DFT results

At the r²SCAN+U level, NiRhRuO6 (P-31c) shows a shortest Ru–O bond length of 1.95 Å, a shortest Rh–O bond length of 1.96 Å and a shortest Ni–O bond length of 2.06 Å.
According to r²SCAN+rVV10 with HSE06 band edges, a film of hexagonal Si3N4(10-10) on GdScO3(001) (remark: 4f levels left out) has a VBM of Si3N4 relative to GdScO3 of 1.68 eV and a CBM of Si3N4 relative to GdScO3 of 1.18 eV.
According to r²SCAN + SOC, barium platinate (P6_3cm, #185) has a valence-band spin splitting Δ_v of 0.00 meV and a magnitude of the conduction-band spin splitting of 0.00 meV.
At the DFT-r2SCAN level, MnCu5Zn6 (Immm) shows a log-log slope of magnetic moment versus volume of 0.42 and an incompressibility K of 125 GPa.
According to r²SCAN+U, MnTaO4 (P2/c, #13) (remark: has imaginary modes; without LO-TO splitting) has a maximum zone-center phonon frequency (no LO-TO splitting) of 800 cm^-1.
At the DFT-r2SCAN level, BiCu2O2(PO4) (Pnma) (at 600 K) shows a κ-weighted median phonon group velocity for transport along the most conductive direction of 1.9 km/s and a median phonon scattering time for heat-carrying modes in the direction of best heat conduction of 0.81 ps.
At the DFT-r2SCAN level, indium(III) nitride (-2.4% uniaxial strain along [11-20]) shows a lowest zone-centre optic mode frequency (negative when imaginary) of 83.37 cm^-1.
According to AMSET without the carriers' screening of phonons (r²SCAN's bands fitted to HSE06's, with spin-orbit coupling), skutterudite Ge3Ir2S3 has a fraction of hole scattering due to polar phonons in the pure crystal at 600 K of 98 %, a best-to-worst-axis S²σ ratio at 600 K from AMSET, at the hole concentration that maximises the best-axis S²σ of 1.1, an AMSET best-axis power factor S²σ at optimal hole doping at 600 K of 9.5 μW/(cm K²), an AMSET-predicted p-type electrical conductivity at a carrier density of 10¹⁹ cm⁻³ and T = 600 K of 173 S/cm and a μ_h (p = 10¹⁹ cm⁻³, 600 K, AMSET) of 108 cm²/Vs.